Compound & Symmetry & Theory & Result \\
\hline
GeSi5N8 & Pm & PET-MAD-S 1.6 (machine-learned potential) & unit cell volume 149.8 Å³; number of atoms in the cell 14; volume per atom 10.70 Å³ \\
Au2Ho & I4/mmm, no. 139 & r2SCAN+D4 & unit cell volume (Z = 2) 121.3 Å³; volume per atom 20.22 Å³ \\